Calculated properties

Within DFT-r2SCAN, CuAlHfS4 in Imma is found to have a mean phonon frequency ⟨ω⟩ for Cu atoms of 121 cm⁻¹, a mean phonon frequency ⟨ω⟩ for Al atoms of 252 cm⁻¹, a mean phonon frequency ⟨ω⟩ for Hf atoms of 105 cm⁻¹ and a mean phonon frequency ⟨ω⟩ for S atoms of 268 cm⁻¹.